DFT results

When molybdenum iron beryllium boride (Mo6Fe5BeB6) (#11) is calculated with r2SCAN, the volume of the conventional unit cell is 371.2 Å³ and the number of atoms in the cell is 36. We ran r2SCAN on LuHfCN (#160) and found that its volume of the conventional unit cell (hexagonal axes, Z = 3) is 155.0 Å³ and its volume per atom is 12.92 Å³.